Calculated properties

Rh4InAs3 in Imm2
functional: r²SCAN, quasi-harmonic to first order
r2SCAN Grüneisen parameter γ at 300 K: 1.98
(∂P/∂T)_V at 300 K (r2SCAN): 4.75 MPa/K